Computed values

DFT (PBEsol) predicts that Ag2In2Te3Se [Pc] has a formation energy referenced to the Pna21 phases of AgInSe2 and AgInTe2 of 3.562 meV per atom.